First-principles data

At the DFT-HSE06 level, PbSeS [#18] (2/2 superlattice) shows a volume of 30.2 Å³/atom. At the DFT-r2SCAN level, Ba2FePtO6 [#225] shows a density of states within about 0.2 eV of the Fermi level of 0.338 states/eV per atom, a spin polarisation near the Fermi level of -91.28 % and a largest spin moment on one atom of 3.958 μB. At the r2SCAN+rVV10 level, P42/mnm IrO2(101) on P-62m CaAgAs(10-10) shows a shortest distance across of 1.98 Å and an interface dipole of 1.64 eV. At the DFT-r2SCAN level, ZnAlBS4 [#82] shows a r2SCAN gap without the coupling of 3.45 eV. At the r2SCAN+U level, Zn3Mn6O16 [P21] shows a mean electron effective mass of 19.00 m_e. According to DFT-r2SCAN, YSc4Zr [#38] has a field gradient Vzz (Y) of -2.93 ×10²¹ V/m², a field gradient's asymmetry (Y) of 0.12, a field gradient Vzz (Zr) of -4.43 ×10²¹ V/m², a field gradient's asymmetry (Zr) of 0.77, a quadrupole coupling size (Zr) of 18.8 MHz and a highest NQR line (Zr) of 5.18 MHz. At the HSE06 with spin–orbit coupling level, Li2Sb [#190] shows a undoped Seebeck coefficient (300 K) of 8 μV/K, a undoped Seebeck coefficient (600 K) of 9 μV/K and a undoped Seebeck coefficient (900 K) of 10 μV/K. At the DFT-r2SCAN level, the (02-21) facet of La3Au4 [#148] shows a surface energy of 0.96 J/m2. According to DFT-r2SCAN, SrPd2Sn4 [#62] has a volume of 23.2 Å³/atom. According to r2SCANh, ZnTiMoO6 [R3] has a calculated band gap of 3.95 eV. According to DFT-HSE06, C12H18O4 [#2] has a calculated band gap of 6.50 eV. According to DFT-r2SCAN, K4MnNp3O12 [#229] has a formation energy of -2.75 eV/atom. According to r2SCAN+rVV10, Pm-3m LaPd3(111) on P-6m2 WC(11-20), fit 2 has a work of separation of 3.89 J/m², a shortest distance across of 2.29 Å and a contact potential of -1.31 eV. According to r2SCAN+rVV10 with HSE06 band edges, F replacing Te (FTe) in MgCd3Te4 [#121] has a zero phonon line (electron capture at charge 0) of 1.10 eV, a relaxation energy (electron capture at charge 0) of 0.91 eV, a mean phonon energy (electron capture at charge 0) of 9 meV, a lower bound on the Huang Rhys factor (electron capture at charge 0) of 102.1 and a classical barrier to nonradiative capture (electron capture at charge 0) of 0.01 eV. At the DFT-HSE06 level, P on Si's site in amorphous ZrSiO4 (mean over sites) (remark: this method failed its lab check; a learned potential made the glass; the carrier often lies away from the defect) shows a transition level above valence band (+1/0) of 4.72 eV, a transition level below conduction band (+1/0) of 0.85 eV, a transition level above valence band (0/-1) of 3.72 eV and a transition level below conduction band (0/-1) of 1.85 eV. At the DFT-r2SCAN level, MgPdInSn [#156] shows a volume of 23.0 Å³/atom.